compound & case & method & remark & migration energy along the [0 0 1] direction [eV] \\
\hline
ZrSiO$_{4}$ & hydrogen diffusing interstitially, zircon-type, +1 charge state & CCSD(T) embedded in RPA+ & this method missed its lab check & 0.45 \\